Simulation summary

compound, symmetry, theory, remark, result
Sc2IrO6, P42/mnm, DFT-r2SCAN, -, net magnetic moment 0.00 μB per atom
Ta3B2(110) (P4/mbm)/YScO3(100) (Pnma) interface, -, r²SCAN+rVV10 with HSE06 band edges, this method failed a lab check: a barrier's change between two metals on one substrate, electron barrier 2.03 eV; hole barrier 4.28 eV